Q: What does r2SCAN meta-GGA give for NaCa4As3 [P1]?
A: The density is 3.08 g/cm³, the energy above competing phases is 27 meV/atom and the cohesive energy is 3.48 eV/atom.

Task: estimate the GGA-PBEsol result for LuRh2Sn [I4/mmm].
Answer: computed band gap 0.00 eV

Q: What does r²SCAN+rVV10 give for pyrite-type PdSe2 (initially orthorhombic Pbca)?
A: The formation energy is -0.30 eV/atom.

Q: What does r2SCAN meta-GGA give for ThPO4F [Pnma]?
A: The energy above competing phases is -38 meV/atom.

Task: estimate the r2SCAN meta-GGA result for MnPtGa intermetallic [F-43m].
Answer: formation energy -0.55 eV/atom

Task: estimate the HSE06 hybrid DFT result for Rb3SBr [R3c].
Answer: computed least direct gap 2.35 eV

Q: What does r²SCAN, quasi-harmonic to first order give for Na2AuBi [Cmcm]?
A: The mean linear thermal expansion at 300 K by r2SCAN is 33.2 10⁻⁶/K and the mean Grüneisen parameter at 300 K by r2SCAN is 1.64.

Q: What does r²SCAN+rVV10 give for copper cobalt oxide (CuCoO3) [R-3]?
A: The density is 6.39 g/cm³ and the cohesive energy is 4.57 eV/atom.

Task: estimate the HSE06@PBE result for calcium magnesium arsenide (CaMg2As2) [P-3m1].
Answer: computed band gap 1.94 eV

Q: What does rev-vdW-DF2 give for a sheet of alpha-SnSe [Pnma] (4 layers) (remark: doubtful)?
A: The cleavage energy is 0.46 J/m2.

Task: estimate the GGA-PBE result for Ba2NH [R-3m] ((0001) plane strained biaxially by +1%).
Answer: computed band gap 1.13 eV

Measurements on undoped WS2 (P63/mmc) find a band gap of 1.4 eV (bulk, indirect).
Q: What does PBE0 give for neutral O_i in 2H-WS2 [P6_3/mmc] (24-atom supercell)?
A: The computed widest gap near the Fermi level is 2.178 eV and the computed gap between filled and empty levels is 2.178 eV.